Calculated properties

We ran r²SCAN with spin–orbit coupling on free carriers (electrons) in HNaO4SiZn (No. 19) and found that its Seebeck coefficient (1e+18 cm⁻³ doping, 900 K) is -535 μV K⁻¹, its Seebeck coefficient (1e+19 cm⁻³ doping, 900 K) is -339 μV K⁻¹ and its Seebeck coefficient (1e+20 cm⁻³ doping, 900 K) is -157 μV K⁻¹.
When Al4V2Zr (No. 139) is calculated with r²SCAN, the d ln M/d ln V is 2.24 and the bulk modulus of elasticity is 121 GPa.
When B3FMg5O9 (No. 62) is calculated with r²SCAN, the strongest IR peak position is 1217 cm⁻¹, the intensity of the strongest infrared line is 1223 km/mol, the ΣI_IR is 11826 km/mol and the frequency of the highest polar LO mode is 1423 cm⁻¹.
When calcium indate (No. 227) is calculated with r²SCAN, the mean atomic volume is 14 A^3/atom.